Simulation summary

DFT-r2SCAN run on hexagonal Zr₂Mo₃Ir (space group P6₃/mmc, #194) finished: magnetization M = 0.0 Bohr magnetons per atom
DFT-r2SCAN run on orthorhombic Cd(HCO₂)₂ (space group Imm2, #44) finished: magnetization M = 0.0 Bohr magnetons per atom
DFT-r2SCAN run on monoclinic Ba₄B₂ON₄ (space group C2/m, #12) finished: magnetization M = 0.0 Bohr magnetons per atom
DFT-r2SCAN run on hexagonal Sr₂Pd₂SiP (space group P6̄m2, #187) finished: magnetization M = 0.0 Bohr magnetons per atom
r2SCAN+rVV10 run on orthorhombic Li₂Pt₃S₄ (space group Immm, #71) finished: magnetization M = 0.0 Bohr magnetons per atom
DFT-r2SCAN run on orthorhombic HfGeTe₄ (space group Pmn2₁, #31) finished: magnetization M = 0.0 Bohr magnetons per atom
DFT-r2SCAN run on Sr4MnO5 (space group Cmcm) finished: magnetization M = 0.0 Bohr magnetons per atom
DFT-r2SCAN run on BaBeGe2Te6 (space group P1) finished: magnetization M = 0.0 Bohr magnetons per atom
r2SCAN+rVV10 run on monoclinic CoH₃AsO₆ (space group P2₁, #4) (remark: the magnetic order is undecided) finished: magnetization M = 0.0 Bohr magnetons per atom
DFT-r2SCAN run on monoclinic Rb₂BiO₃ (space group C2, #5) finished: magnetization M = 0.0 Bohr magnetons per atom
r2SCAN+D4 run on CuNbCl6 (space group P1) finished: magnetization M = 0.0 Bohr magnetons per atom
r2SCAN+rVV10 run on tetragonal Cs₂SnF₄ (space group I4mm, #107) finished: magnetization M = 0.0 Bohr magnetons per atom
r2SCAN+rVV10 run on monoclinic AgBi₂S₃Br (space group P2₁/m, #11) finished: magnetization M = 0.0 Bohr magnetons per atom
DFT-PBEsol run on orthorhombic K₂CuHgI₅ (space group Fmm2, #42) finished: magnetization M = 0.0 Bohr magnetons per atom
DFT-r2SCAN run on CuZn2GaSe4 (space group I-4) finished: magnetization M = 0.0 Bohr magnetons per atom
DFT-r2SCAN run on tetragonal CsIr₂SiAs (space group I4mm, #107) finished: magnetization M = 0.0 Bohr magnetons per atom